La2FeIn8 in P4/mmm; r2SCAN; states at the Fermi level 0.34 per eV per atom